Simulation summary

Within DFT (r2SCAN), Al₆ScY₅ (Immm) is found to have a stiffness matrix element C44 of 73.0 GPa, a stiffness matrix element C55 of 10.7 GPa and a stiffness matrix element C66 of 71.9 GPa. Within hybrid DFT (HSE06), Na3Co(AsO4)(CO3) (P21) is found to have a computed Eg (direct) of 4.59 eV. Ir₁₂RuMn₃ (P4/mmm) was studied in DFT (r2SCAN), where its magnetization M equals 0.00 μB/atom. Within r²SCAN+rVV10, Na3Bi3PaSe8 (R-3m) is found to have an abs(m_spin) on Pa (SOC) of 0.76 μ_B. The (101̄1) facet of Bi₂SrO₆ (P6₃/mcm) (6.6 Å film) was studied in DFT (r2SCAN), where its computed min. direct gap equals 1.382 eV. ThMnTe₃ (Cmcm) (at 300 K) was studied in r²SCAN+rVV10, where its median heat-carrier MFP equals 10 nm, its thermal-conductivity-weighted median phonon group velocity equals 1.7 km s⁻¹ and its median heat-carrier lifetime equals 6.2 ps. GdOBr (P4/nmm) was studied in hybrid DFT (HSE06), where its lowest optical phonon frequency at Γ (imaginary shown as negative) equals -182.8 cm-1. Within DFT (r2SCAN), AlGaAu (P4₂/mmc) is found to have an enthalpy of formation of -0.34 eV/atom. Within hybrid DFT (HSE06), In₂RbCsO₂ (Cm) is found to have an effective mass of electrons of 0.46 m_0. AcLiOTe (P4/nmm) was studied in DFT (r2SCAN), where its energy above the ground-state hull equals 0.0 meV per atom, its E_coh equals 5.07 eV/atom, its ρ equals 6.74 g/cc and its formation energy E_f calculated with spin–orbit coupling (SOC) equals -2.510 eV/atom. Within PET-OMat-S (machine-learned potential), HfSb (R3m) is found to have an atomic volume of 24.6 Å³/atom. The (010) facet of MoWLa₂C₃ (Cm) (8.5 Å film) was studied in hybrid DFT (HSE06), where its workfunction equals 2.77 eV. AuRh₅Fe₄ (P4/mmm) was studied in DFT (r2SCAN), where its N(EF) equals 0.47 per eV per atom. The Fᵢ defect in La₄Ba₃O₉ (R3) was studied in r²SCAN, against HSE06's band edges, where its defect donor level below the conduction band edge equals 3.23 eV, its deepest defect level measured from the nearest band edge equals 1.15 eV and its acceptor level position above Ev equals 1.15 eV. AlRh₄Ti₂Y (R3̄m) was studied in DFT (r2SCAN), where its mean Bader basin volume V_Bader of Y equals 14.3 Å^3, its mean Bader basin volume V_Bader of Ti equals 10.1 Å^3, its mean Bader basin volume V_Bader of Rh equals 22.1 Å^3 and its mean Bader basin volume V_Bader of Al equals 5.7 Å^3. Experimentally, MoN (P63mc) has a = 5.725, c = 5.608 Å (hexagonal, N superlattice). Within rev-vdW-DF2, delta-molybdenum mononitride (P6₃mc) is found to have a cell parameter a of 5.722 Å and a cell length c of 5.652 Å. K7Pt4(CN)16·6H2O (P-1) was studied in r²SCAN+rVV10, where its stiffness matrix element C11 equals 36.4 GPa, its stiffness matrix element C12 equals 16.8 GPa, its stiffness matrix element C13 equals 15.4 GPa, its stiffness matrix element C22 equals 28.6 GPa, its stiffness matrix element C23 equals 19.8 GPa and its stiffness matrix element C33 equals 43.0 GPa. Within DFT (r2SCAN), Al₈Zn₂V (C2/m) is found to have a N(EF) of 0.37 per eV per atom. a ZrS₃(001)/CaNb₂O₆(010) junction was studied in r²SCAN+rVV10 with HSE06 band edges, where its valence band lineup (ZrS₃ measured from CaNb₂O₆) equals 1.59 eV and its conduction band lineup (ZrS₃ measured from CaNb₂O₆) equals -1.72 eV. Within DFT (r2SCAN), In2PSb (I-42d) is found to have an atomic volume of 30.1 Å³/atom. Within r²SCAN+rVV10 with HSE06 band edges, a BiOBr(001)/PrBr₃(101̄1) junction (remark: 4f levels left out) is found to have a valence band lineup (BiOBr measured from PrBr₃) of -0.532 eV and a conduction band lineup (BiOBr measured from PrBr₃) of -2.05 eV. Within r²SCAN+U, OsCoBaO₆ (P312) (at 300 K) is found to have a lattice thermal conductivity along the a axis of 6.5 W/mK, a κL along b of 6.5 W/mK and a lattice part of the thermal conductivity along c of 3.3 W/mK. AgRhLa₂ (P2₁/m) was studied in DFT (r2SCAN), where its stiffness matrix element C11 equals 59.8 GPa, its stiffness matrix element C12 equals 56.2 GPa, its stiffness matrix element C13 equals 38.4 GPa, its stiffness matrix element C22 equals 69.7 GPa, its stiffness matrix element C23 equals 56.0 GPa and its stiffness matrix element C33 equals 68.9 GPa. Within DFT (r2SCAN), the Mgᵢ defect in Ga₅CuO₈ (F4̄3m) (remark: with one Ga atom pushed out of its site, with the framework broken) is found to have a binding energy of a single interstitial Mg atom of -0.25 eV. Within PET-OMAD-S (machine-learned potential), Ta2TiSi2C5 (P3m1) (remark: without LO-TO splitting) is found to have a highest optical phonon frequency at Γ of 779 cm-1. Within r²SCAN+rVV10, PbB₂Cl₈ (C2/c) is found to have a mean Bader charge on lead atoms of 1.37 e, a mean Bader charge on boron atoms of 2.04 e and a mean Bader charge on chlorine atoms of -0.68 e. The Nb_Hf defect in SnHf₃O₈ (P2) (site 1a at 0 0 0) was studied in r²SCAN with HSE06 band edges (remark: further charges may be stable), where its N_unpaired (q = +1) equals 0.00 and its N_unpaired (q = 0) equals 1. The (100) facet of Hf₃Ba₂O₈ (C2/m) (top layer Ba, then 4 O, from the bulk band edges) was studied in hybrid DFT (HSE06), where its E_vac − E_CBM equals -1.76 eV. Within DFT (r2SCAN), W₂V (I4/mmm) (+4.5% shear strain between [001] and [110]) is found to have a DOS within ~0.2 eV of EF of 0.448 states/eV per atom, an avg. Fermi velocity vF of 6.788 10⁵ m/s, an energy relative to the unstrained structure of 8.359 meV per atom and a shearing stress of 4.200 GPa. Within HISS, the (101̄0) facet of Al₃RhLa₃Ge₂ (P6̄2m) (18.7 Å film) (remark: doubtful: it includes the strain energy of another functional's geometry) is found to have a γ_surf of 1.05 J m-2. Within r²SCAN with spin–orbit coupling, TaAgS₃ (Cmcm) (remark: The undoped crystal's own electrons and holes change the coefficient by 10 μV/K or more up to 10¹⁹ per cm³ at 300 K, up to 10²⁰ at 600 K and up to 10²⁰ at 900 K, and the second set's often at heavier doping and lower temperature too. Those values hang on the gap, and on giving electrons and holes the same relaxation time. r2SCAN usually makes a gap too narrow. HSE06 gives these bands a gap of 0.41 eV) is found to have an undoped conductivity σ divided by scattering time τ at 300 K of 0.75 ×10¹⁸ per Ω m s, an undoped conductivity σ divided by scattering time τ at 600 K of 2.3 ×10¹⁸ per Ω m s and an undoped conductivity σ divided by scattering time τ at 900 K of 4.4 ×10¹⁸ per Ω m s. Within DFT (r2SCAN), Pt₅ScP (P4/mmm) is found to have a shear modulus of 78.1 GPa, an E-modulus of 210 GPa, a transverse contraction ratio of 0.34, a ρ of 16.1 g/cc, a bulk modulus (K) of 225 GPa and an elastic anisotropy index Aᵁ of 0.75.